First-principles data

Compound  Functional  Remark  Result  experimental value
ScCo on GaSb(001)  r2SCAN with HSE06 band edges  this method failed its lab check  electron barrier height 0.17 eV; hole barrier height 0.36 eV  -
interface between amorphous Al2Hf2O7 and GaN  r2SCAN with hybrid band edges  a learned potential made the glass; this method failed a lab check: barrier for electrons  conduction band discontinuity (barrier for electrons) 2.36 eV  -
Au(001) on SnO2(101) (rutile structure)  r2SCAN+rVV10 with HSE06 band edges  -  electron barrier height 0.14 eV  Au on SnO2: Schottky barrier for electrons 0.98 eV (298 K, photoresponse)
interface between amorphous Dy2Zr2O7 and 1L-MoS2  r2SCAN with hybrid band edges  a learned potential made the glass; this method failed its lab check; 4f levels left out  conduction band discontinuity (barrier for electrons) 2.941 eV; valence band discontinuity (barrier for holes) 0.747 eV  -
Bi(0001)–1L-TiS3 interface  r2SCAN+rVV10 with HSE06 band edges  this method failed a lab check: a barrier's change between two contacts, against spectra  electron barrier height 0.286 eV; hole barrier height 0.829 eV  -
Au(110)–1L-WSe2 interface  r2SCAN+rVV10 with HSE06 band edges  this method failed a lab check: a barrier's change between two contacts, against spectra  electron barrier height 0.669 eV; hole barrier height 1.08 eV  -
Fm-3m ZrC(100) on Fm-3m BaSe(100), fit 2  r2SCAN+rVV10 with HSE06 band edges  this method failed a lab check: a barrier's change between two metals on one substrate  electron barrier height 1.37 eV; hole barrier height 1.30 eV  -
Mg(0001)–1L-SnO interface  r2SCAN+rVV10 with HSE06 band edges  this method failed a lab check: a barrier's change between two contacts, against spectra  electron barrier height 1.47 eV; hole barrier height 2.52 eV  -